Simulation summary

(201) Nb2RuTa3 surface (C2/m)
functional: r2SCAN
surface formation energy: 2.75 J m⁻²

(0001) B22Ir2Os3V9 surface (P-6m2)
functional: r2SCAN
surface formation energy: 3.01 J m⁻²

(110) Mg4N4Ti surface (Cmcm)
functional: r2SCAN
surface formation energy: 1.36 J m⁻²

(221) Ir3Sm5 surface (P4/ncc)
functional: r2SCAN
surface formation energy: 1.09 J m⁻²

Rb4Hg2O (C2/m), (010) surface, 6.3 Å film
functional: r2SCAN
surface formation energy: 0.22 J m⁻²

(100) LiSe4V3 surface (P-43m)
functional: r2SCAN
surface formation energy: 0.44 J m⁻²

(120) Mn8Sn5Ti7 surface (I4/m)
functional: r2SCAN
surface formation energy: 1.46 J m⁻²

(100) ClKO3 surface (Pnma), terminated by 2 O over K
functional: r2SCAN
surface formation energy: 0.15 J m⁻²

(010) O6Pt2Sr3 surface (C2/c), terminated by Sr2O2 over Sr
functional: r2SCAN
surface formation energy: 1.18 J m⁻²

(100) Cd2MgSb4Zn surface (Pc)
functional: r2SCAN
surface formation energy: 0.41 J m⁻²

MgAl2O4 spinel (Fd-3m), (100) surface
functional: r2SCAN+rVV10
remark: may be polar
surface formation energy: 2.65 J m⁻²
lab value: MgAl2O4 (spinel, Fd-3m): mean surface energy = 1.8 J/m² (surface enthalpy, derived indirectly, oxide melt solution calorimetry)

(100) SnTi6Zn surface (Pm-3)
functional: r2SCAN
surface formation energy: 1.77 J m⁻²

BaMn2PAs (I4mm), (100) surface, 7.6 Å film
functional: PBEsol
surface formation energy: 1.34 J m⁻²

Y2InN (Cmcm), (001) surface, 9.6 Å film
functional: r2SCAN
surface formation energy: 0.99 J m⁻²

Ti2RhN (R-3m), (11-20) surface, 4.4 Å film
functional: MACE-MPA-0 (machine-learned potential)
surface formation energy: 2.28 J m⁻²

Al8Si (I4/mmm), (110) surface, ending in 3 Al over Al2Si
functional: r2SCAN
surface formation energy: 1.11 J m⁻²